Computed values

Within r²SCAN, BaTiTeO$_{6}$ in P312 is found to have a heat capacity C$_{v}$ at 50 K of 34.2 J/(mol K), a heat capacity C$_{v}$ at 100 K of 72.0 J/(mol K), a heat capacity C$_{v}$ at 200 K of 131.4 J/(mol K), a heat capacity C$_{v}$ at 298 K of 167.4 J/(mol K), a heat capacity C$_{v}$ at 600 K of 206.1 J/(mol K) and a heat capacity C$_{v}$ at 1000 K of 217.8 J/(mol K).